tetragonal LaPr₃Co₈As₈ in P4/mmm / r²SCAN / conventional cell volume: 338.0 Å³ / number of formula units Z: 1
orthorhombic NbWSn₂Te₈ in Pmm2 / r2SCAN+rVV10 / conventional cell volume: 350.2 Å³ / number of formula units Z: 1
orthorhombic Ca₄PbBi₂O₂ in Pmm2 / SevenNet-0+D3(BJ) (machine-learned potential) / conventional cell volume (9 atoms): 219.9 Å³ / volume per atom: 24.43 Å³
Dy2CdS4 in Fd-3m / r²SCAN / conventional cell volume: 1417 Å³ / number of atoms in the cell: 56